Cs3AgGe4 [P-4m2] by r2SCAN meta-GGA -> magnetic moment 0.00 μB per formula unit